r²SCAN run on Ga2RuSc6 (P-62m) finished: volume = 20.7 Å³ per atom
r²SCAN run on Ag3MgSc5 (P63/mcm) finished: volume = 21.2 Å³ per atom